[r2SCAN+rVV10] Au2SnSe3 (Cc), (11-1) surface: surface formation energy = 0.4 J m⁻²
[r2SCAN] Fe3Co4Ge2 (01-12) (P-3m1): surface formation energy = 2.1 J m⁻²
[r2SCAN+U] CuNiFe4O8 (100) (C2/m), top layer a half-occupied layer of Fe2O2, then O: surface formation energy = 1.3 J m⁻²
[r2SCAN] CaCu5-type YCo5 (21-32): surface formation energy = 2.1 J m⁻²
[r2SCAN+D3(BJ)] ZnGePAs (010) (Cc), 11.8 Å film: surface formation energy = 1.0 J m⁻²
[r2SCAN+rVV10] ordered CdTe0.8S0.2 (11-26) (R3m): surface formation energy = 0.5 J m⁻²
[r2SCAN+SOC] ordered LaGa0.8Al0.2 (101) (P4/mmm), 7.3 Å film (remark: doubtful: it includes the strain energy of another functional's geometry): surface formation energy = 1.0 J m⁻²
[r2SCAN] ordered In0.75Al0.25N (010) (Cm), top layer In3AlN4, then In3AlN4: surface formation energy = 1.5 J m⁻²
[r2SCAN] Sr2CaTi3Pd6Sb6 (0001) (P-3m1): surface formation energy = 0.8 J m⁻²
[r2SCAN] Hf2Mn3Ir (21-31) (R-3m): surface formation energy = 2.3 J m⁻²
[r2SCAN] Nb5Ge3 (101) (I4/mcm), top layer Nb, then Ge: surface formation energy = 1.9 J m⁻²
[PBEsol] orthorhombic CsAgCl2 (001), 8.3 Å film: surface formation energy = 0.2 J m⁻²
[r2SCAN+rVV10] FeN2 (010) (Pnnm), 6.8 Å film: surface formation energy = 2.4 J m⁻²
[r2SCAN+rVV10] CsPb2I5 (111) (I4/mcm): surface formation energy = 0.3 J m⁻²
[r2SCAN+rVV10] HfTa2Sb (010) (Cmcm): surface formation energy = 1.4 J m⁻²
[r2SCAN] YZnAl (11-28) (P6_3/mmc): surface formation energy = 1.3 J m⁻²
[r2SCAN] Y4N3 (R-3m), (01-18) surface: surface formation energy = 1.1 J m⁻²
[r2SCAN] ZrTi3CrMn3Fe4 (11-1) (Pm): surface formation energy = 2.4 J m⁻²
[r2SCAN] Cu2CdIn2Se5 (312) (Cm): surface formation energy = 0.4 J m⁻²
[r2SCAN] Sc3Pt4In (100) (Pmma): surface formation energy = 1.2 J m⁻²
[r2SCAN+U+rVV10] La10Cu7O22 (010) (Cmmm): surface formation energy = 0.6 J m⁻²
[r2SCAN] Cu2MnGeTe4 (001) (I-42m): surface formation energy = 0.4 J m⁻²
[r2SCAN] mu-Ta6Ni7 (10-14): surface formation energy = 2.8 J m⁻²
[r2SCAN] Hf2RhPdSnAs (10-17) (R3m) (remark: may be polar): surface formation energy = 1.9 J m⁻²